1. KGdNiO3 in Cmcm: HSE calculated band gap 3.45 eV
2. K2VCl3F in Immm: r²SCAN (remark: not the ground state) lowest optical phonon at the zone centre (negative if imaginary) 62.24 cm⁻¹
3. Cs2GeI2Br2 in I4/mmm: r2SCAN+rVV10 electron density of states mass 1.1 m_e, effective density of conduction states at 300 K 2.9e+19 per cm³, distance to the next conduction band 0.00 eV, hole mass 0.12 m_e, hole density of states mass 0.50 m_e, effective density of valence states at 300 K 8.8e+18 per cm³
4. HfFeCo4 in F-43m: r²SCAN (remark: metallic, and in good metals electrons carry most of the heat) bulk over shear modulus 2.46, longitudinal sound speed 5.32 km/s, transverse sound speed 2.73 km/s, mean sound speed 3.06 km/s, Debye temperature 391 K, minimum lattice thermal conductivity 1.1 W/(m K)
5. Cs3AuPb4 in Pmmn: r²SCAN electrons per atom (filled shells, Pb 6p) 2.8, band centre from the valence band top (filled shells, Pb 6p) -1.38 eV
6. ScIn3S6 in R3, substitutional Se on the S site (site 2 of 2), substitution level 1/18: GGA-PBEsol substitution energy 0.32 eV
7. HfCo4As2 in P42/mnm: r²SCAN states at the Fermi level per eV per atom of its element (Hf 5d) 0.23, states at the Fermi level per eV per atom of its element (Co 3d) 0.46, states at the Fermi level per eV per atom of its element (As 4s) 0.009, states at the Fermi level per eV per atom of its element (As 4p) 0.079
8. InMoOF2 in P4/mmm: r2SCAN+U energy above hull 251 meV/atom, density 5.90 g/cm³